First-principles data

N-type carriers in Zn₂SrSb₂ (P3̄m1, No. 164) was studied in r2SCAN + SOC (remark: The undoped crystal's own electrons and holes change the coefficient by 10 μV/K or more up to 10¹⁹ per cm³ at 300 K, up to 10¹⁹ at 600 K and up to 10²⁰ at 900 K, and the second set's often at heavier doping and lower temperature too. Those values hang on the overlap, and on giving electrons and holes the same relaxation time. r2SCAN can close a real gap. HSE06 gives these bands a gap of 0.13 eV), where its Seebeck coefficient at 300 K (doping 1e+18 per cm³) equals -37 μV/K, its Seebeck coefficient at 300 K (doping 1e+19 per cm³) equals -45 μV/K and its Seebeck coefficient at 300 K (doping 1e+20 per cm³) equals -29 μV/K.

N-type carriers in VP₂ (C2/m, No. 12) was studied in HSE06 + SOC, where its Seebeck coefficient at 300 K (doping 1e+18 per cm³) equals -5 μV/K, its Seebeck coefficient at 300 K (doping 1e+19 per cm³) equals -6 μV/K, its Seebeck coefficient at 300 K (doping 1e+20 per cm³) equals -18 μV/K and its Seebeck coefficient at 300 K (doping 1e+21 per cm³) equals -26 μV/K.

Holes in the valence band of SnCdCu₂SeS₃ (Cm, No. 8) was studied in r2SCAN + SOC (remark: The undoped crystal's own electrons and holes change the coefficient by 10 μV/K or more up to 10¹⁸ per cm³ at 300 K, up to 10¹⁹ at 600 K and up to 10²⁰ at 900 K, and the second set's often at heavier doping and lower temperature too. Those values, of which some even have their sign reversed, hang on the gap, and on giving electrons and holes the same relaxation time. r2SCAN usually makes a gap too narrow. HSE06 gives these bands a gap of 0.97 eV), where its Seebeck coefficient at 300 K (doping 1e+18 per cm³) equals 528 μV/K, its Seebeck coefficient at 300 K (doping 1e+19 per cm³) equals 405 μV/K, its Seebeck coefficient at 300 K (doping 1e+20 per cm³) equals 217 μV/K and its Seebeck coefficient at 300 K (doping 1e+21 per cm³) equals 71 μV/K.

N-type carriers in SnHgTl₂Te₄ (I4̄2m, No. 121) was studied in HSE06 + SOC, where its Seebeck coefficient at 300 K (doping 1e+18 per cm³) equals -375 μV/K, its Seebeck coefficient at 300 K (doping 1e+19 per cm³) equals -187 μV/K, its Seebeck coefficient at 300 K (doping 1e+20 per cm³) equals -62 μV/K and its Seebeck coefficient at 300 K (doping 1e+21 per cm³) equals -35 μV/K.

Electrons in Cd(C4H3N2Cl)2(SCN)2 (P-1) was studied in r2SCAN + SOC, where its Seebeck coefficient at 300 K (doping 1e+18 per cm³) equals -643 μV/K, its Seebeck coefficient at 300 K (doping 1e+19 per cm³) equals -445 μV/K, its Seebeck coefficient at 300 K (doping 1e+20 per cm³) equals -249 μV/K and its Seebeck coefficient at 300 K (doping 1e+21 per cm³) equals -74 μV/K.

Within r2SCAN + SOC, holes in AgSn2As3 (Cc) (remark: The undoped crystal's own electrons and holes change the coefficient by 10 μV/K or more up to 10¹⁹ per cm³ at 300 K, up to 10²⁰ at 600 K and up to 10²⁰ at 900 K, and the second set's often at heavier doping and lower temperature too. Those values, of which some even have their sign reversed, hang on the overlap, and on giving electrons and holes the same relaxation time. r2SCAN can close a real gap. HSE06 gives these bands a gap of 0.04 eV) is found to have a Seebeck coefficient at 300 K (doping 1e+18 per cm³) of 20 μV/K, a Seebeck coefficient at 300 K (doping 1e+19 per cm³) of 54 μV/K, a Seebeck coefficient at 300 K (doping 1e+20 per cm³) of 74 μV/K and a Seebeck coefficient at 300 K (doping 1e+21 per cm³) of 26 μV/K.

Within r2SCAN + SOC, holes in InAl2P3 (Cc) is found to have a Seebeck coefficient at 300 K (doping 1e+18 per cm³) of 566 μV/K, a Seebeck coefficient at 300 K (doping 1e+19 per cm³) of 371 μV/K, a Seebeck coefficient at 300 K (doping 1e+20 per cm³) of 194 μV/K and a Seebeck coefficient at 300 K (doping 1e+21 per cm³) of 64 μV/K.

Holes in Ca5Ga6O14 (Cmc21) was studied in HSE06 + SOC, where its Seebeck coefficient at 300 K (doping 1e+18 per cm³) equals 713 μV/K, its Seebeck coefficient at 300 K (doping 1e+19 per cm³) equals 515 μV/K, its Seebeck coefficient at 300 K (doping 1e+20 per cm³) equals 318 μV/K and its Seebeck coefficient at 300 K (doping 1e+21 per cm³) equals 127 μV/K.

Holes in the valence band of Na₂SnC₄O₈ (C2/c, No. 15) was studied in r2SCAN + SOC, where its Seebeck coefficient at 300 K (doping 1e+18 per cm³) equals 741 μV/K, its Seebeck coefficient at 300 K (doping 1e+19 per cm³) equals 542 μV/K, its Seebeck coefficient at 300 K (doping 1e+20 per cm³) equals 344 μV/K and its Seebeck coefficient at 300 K (doping 1e+21 per cm³) equals 143 μV/K.

Within HSE06 + SOC, n-type carriers in InAgTe₂ (P4̄m2, No. 115) is found to have a Seebeck coefficient at 300 K (doping 1e+18 per cm³) of -164 μV/K, a Seebeck coefficient at 300 K (doping 1e+19 per cm³) of -56 μV/K and a Seebeck coefficient at 300 K (doping 1e+20 per cm³) of -48 μV/K.

Electrons in Bi2SeS2 (Immm) was studied in HSE06 + SOC, where its Seebeck coefficient at 300 K (doping 1e+18 per cm³) equals -368 μV/K, its Seebeck coefficient at 300 K (doping 1e+19 per cm³) equals -188 μV/K, its Seebeck coefficient at 300 K (doping 1e+20 per cm³) equals -85 μV/K and its Seebeck coefficient at 300 K (doping 1e+21 per cm³) equals -27 μV/K.

Within r2SCAN + SOC, n-type carriers in Sr₂GeO₄ (P2₁/c, No. 14) is found to have a Seebeck coefficient at 300 K (doping 1e+18 per cm³) of -378 μV/K, a Seebeck coefficient at 300 K (doping 1e+19 per cm³) of -190 μV/K and a Seebeck coefficient at 300 K (doping 1e+20 per cm³) of -57 μV/K.